Simulation summary

compound	space group	functional	remark	result
MgMnSe2	Pna21	r2SCAN+rVV10	-	total magnetic moment 0.00 μB per formula unit
YNiGa2	Cmcm	r2SCAN meta-GGA	-	net magnetic moment 0.00 μB/formula unit
Sb2(AsO4)(PO4)	No. 2	r2SCAN meta-GGA	-	total spin moment 0.00 μB per formula unit
Ca2Zn17	No. 166	r2SCAN meta-GGA	-	magnetic moment 0.00 μB/formula unit
HgHfF6	R-3	r2SCAN meta-GGA	-	net moment 0.00 μB/formula unit
Li2SiP2	No. 115	r2SCAN meta-GGA	-	net moment 0.00 μB/formula unit
SbTe2	No. 164	r2SCAN+D4	-	total magnetic moment 0.00 μB per formula unit
Zn3Ga2O6	No. 160	r2SCAN meta-GGA	-	magnetic moment 0.00 μB per formula unit
ZrMn2Cu3	P4/mmm	r2SCAN meta-GGA	-	total magnetic moment per formula unit 0.47 μB
NiFe	No. 59	LDA (VWN)	-	total magnetic moment 3.05 μB per formula unit
PrNiSbO6	No. 149	r2SCAN meta-GGA	4f moments left out	magnetic moment 0.00 μB/formula unit
Pd2SBr2	No. 141	rev-vdW-DF2	-	magnetic moment 0.00 μB per formula unit